First-principles data

Task: estimate the r2SCAN+U shifted to the HSE06 gap result for hexagonal yttrium manganite (P6_3cm).
Answer: computed absorption edge offset above Eg 0.00 eV, threshold energy for direct absorption of 10 per micrometer 3.98 eV, direct contribution to the absorption coefficient at 589 nm 0.00 per μm and ideal solar cell efficiency η (thickness L = 0.5 μm, direct absorption) 10.6 %

Task: estimate the r2SCAN+rVV10 with HSE06 band edges result for sulfur replacing oxygen in monoclinic vanadium(V) oxide (C2/m) (4i site at (0.15, 0, 0.48), in equilibrium with the host's decomposition products) (remark: further charges may be stable).
Answer: ΔEf(q = +4) with the Fermi energy at the VBM -4.88 eV, ΔEf(q = +3) with the Fermi energy at the VBM -2.27 eV, ΔEf(q = +1) with the Fermi energy at the VBM 2.71 eV and ΔEf(q = 0) with the Fermi energy at the VBM 4.43 eV

Q: What does r2SCAN+rVV10 give for C12H8Br2FeN4 (Pnnm)?
A: The me* (DOS) is 8.4 m_e, the CB effective density of states at 300 K is 6.1e+20 per cm³, the CB1–CB2 separation within the CBM spin channel is 0.00 eV, the DOS effective mass m*_DOS (holes) is 17 m_e, the effective density of states in the valence band at 300 K is 1.7e+21 per cm³ and the energy separation to the next valence band of the same spin is 0.00 eV.

Task: estimate the r2SCAN, against HSE06's band edges result for the hydrogen interstitial in calcium metagermanate wollastonite.
Answer: donor ionisation energy (EC − ED) 1.38 eV, acceptor ionization energy ΔEA from the valence band edge 4.04 eV, trap depth of the deepest defect level, relative to the nearest band edge 1.38 eV and formation energy of interstitial H⁺ with the Fermi level at the valence band maximum (H2 gas reference) -2.58 eV

Task: estimate the DFT-r2SCAN result for RbAgCaH4 (I4mm).
Answer: electron band mass 1.11 m_e

Q: What does r2SCAN+rVV10 give for 1L WSi2N4/Pb(111)?
A: The unrelaxed W_sep is 0.315 J/m2, the interfacial separation d_int is 3.58 Å, the contact work function is 3.80 eV and the vacuum level shift on adding the 2D layer is -0.300 eV.

Q: What does DFT-r2SCAN give for Hf10Ga3Sb3 (P-62m)?
A: The average imaginary part of the interband relative permittivity (800–2500 nm) is 29.

Task: estimate the DFT-r2SCAN result for cubic V6SnP (vanadium tin phosphide) (Pm-3).
Answer: avg. Bader charge (V) 0.48 e, avg. Bader charge (Sn) -1.28 e and avg. Bader charge (P) -1.58 e

Q: What does DFT-r2SCAN give for MgTi2C (P63/mmc)?
A: The shear modulus is 43.8 GPa, the elastic modulus (E) is 115 GPa, the Poisson's ratio (μ) is 0.31, the D_calc is 3.54 g/cm^3, the inverse volume compressibility is 101 GPa and the universal elastic anisotropy index is 5.4.

Q: What does DFT-r2SCAN give for rhombohedral Hf2Zn2C (hafnium zinc carbide) (R-3m)?
A: The ρλ product along the least favorable axis is 41.9 ×10⁻¹⁶ Ω m².

Task: estimate the r2SCAN+rVV10 result for Fr5AuH4 (Immm).
Answer: electron band mass 0.51 m_e

Task: estimate the DFT-r2SCAN result for recoil-free γ-ray resonance absorption by ruthenium-99 in orthorhombic Ti-Mn-Ru compound Ti4Mn3Ru (Pmmm).
Answer: δ(Ru) relative to metallic Ru 0.12 mm/s, electric quadrupole interaction parameter eQV_zz for ruthenium -0.04 mm/s, Vzz at the Ru nucleus -0.53 ×10²¹ V/m² and EFG asymmetry parameter η at the Ru site 0.61

Q: What does r2SCAN with HSE06 band edges give for nitrogen replacing oxygen in triclinic SrBi6O4(PO4)4 (P-1) (atomic position 2i: 0.32, 0.91, 0.9) (remark: further charges may be stable)?
A: The free-to-bound emission linewidth at 300 K (electron capture in charge state 0) is 0.64 eV.

Q: What does DFT-r2SCAN give for monoclinic CaSc4Se5 (calcium scandium selenide) (C2/m)?
A: The 3d-projected local density of states at the Fermi level per eV per calcium atom is 0.16, the 3d-projected local density of states at the Fermi level per eV per scandium atom is 1.02 and the 4p-projected local density of states at the Fermi level per eV per selenium atom is 0.047.

Task: estimate the r2SCAN+SOC result for holes in SnNbF7 (P21/m).
Answer: Seebeck coefficient α for a doping density of 1e+18/cm³ at 900 K 816 μV/K, Seebeck coefficient α for a doping density of 1e+19/cm³ at 900 K 618 μV/K, Seebeck coefficient α for a doping density of 1e+20/cm³ at 900 K 419 μV/K and Seebeck coefficient α for a doping density of 1e+21/cm³ at 900 K 217 μV/K

Q: What does r2SCAN+rVV10 give for KBiGeS3 (P21/m)?
A: The effective mass of electrons along the crystallographic b axis is 0.18 m_e, the electron effective mass along a direction 15° from [101] is 1.1 m_e and the electron effective mass along a direction 2° from [10−1] is 2.2 m_e.

Task: estimate the r2SCAN with HSE06 band edges result for P on S's site in MgS (F-43m).
Answer: (+/0) donor level above the valence band 1.15 eV, donor ionization energy (+/0) 3.38 eV, acceptor ionization energy (0/−) 2.15 eV and (0/−) acceptor level below the conduction band 2.37 eV

Task: estimate the r2SCAN+rVV10 result for monoclinic Y5Te5S2 (C2/m) (remark: metallic, and in good metals electrons carry most of the heat).
Answer: bulk modulus divided by modulus of rigidity 2.10, longitudinal acoustic velocity 4.34 km/s, shear wave velocity 2.34 km/s, average elastic wave velocity vm 2.61 km/s, TD 253 K and glass limit of κ_lat 0.53 W m⁻¹ K⁻¹

Q: What does DFT-PBEsol give for hexagonal Hf-Al compound HfAl2 (P6/mmm)?
A: The lowest zone-center optical phonon frequency (negative if imaginary) is 141.8 cm-1.

Task: estimate the r2SCAN+rVV10 result for CsLiPb2Br6 (R3).
Answer: E_f -1.3 eV/atom

Q: What does DFT-r2SCAN give for Li3SrNb4O12 (Im-3)?
A: The a is 7.648 Å.

Q: What does DFT-r2SCAN give for cubic Sc-Mg-Pd-Sn compound ScMgPdSn (F-43m)?
A: The Re(ε) at 633 nm is -2.4 and the imaginary part of the dielectric constant at a wavelength of 633 nm is 9.5.

Task: estimate the r2SCAN+SOC result for holes in monoclinic RhSbP (P2_1/c) (remark: The undoped crystal's own electrons and holes change the coefficient by 10 μV/K or more up to 10¹⁸ per cm³ at 600 K and up to 10¹⁹ at 900 K, and the second set's often at heavier doping and lower temperature too. Those values hang on the gap, and on giving electrons and holes the same relaxation time. r2SCAN usually makes a gap too narrow. HSE06 gives these bands a gap of 0.71 eV).
Answer: Seebeck coefficient α for a doping density of 1e+18/cm³ at 600 K 383 μV/K, Seebeck coefficient α for a doping density of 1e+19/cm³ at 600 K 420 μV/K, Seebeck coefficient α for a doping density of 1e+20/cm³ at 600 K 244 μV/K and Seebeck coefficient α for a doping density of 1e+21/cm³ at 600 K 95 μV/K

Task: estimate the DFT-r2SCAN result for orthorhombic Sr-Ca-Au compound SrCa2Au4 (Immm).
Answer: single-crystal elastic constant C11 64.2 GPa, single-crystal elastic constant C12 43.9 GPa, single-crystal elastic constant C13 32.0 GPa, single-crystal elastic constant C22 87.0 GPa, single-crystal elastic constant C23 56.3 GPa and single-crystal elastic constant C33 103 GPa